DFT results

HfPt2Ag (space group Pmmn)
functional: DFT-r2SCAN
volume of the unit cell: 133.3 Å³
number of atoms in the cell: 8

PdIn2 (space group Fddd)
functional: DFT-r2SCAN
volume of the unit cell: 983.5 Å³
number of atoms in the cell: 48

Ta3Sb (space group Pm-3n)
functional: DFT (LDA)
volume of the unit cell (8 atoms): 139.9 Å³

NaSr6NiTi2O12 (space group R32)
functional: DFT-r2SCAN
volume of the unit cell (hexagonal axes): 904.2 Å³
number of atoms in the cell: 66
volume per atom: 13.70 Å³